r2SCAN+rVV10 predicts that RuWO$_4$N (P$\bar{1}$, triclinic) has an atomic volume of 11.6 Å3/atom.